When NaSrRuO4 [I4mm] is calculated with r2SCAN meta-GGA, the magnetic moment is 0.00 μB/formula unit.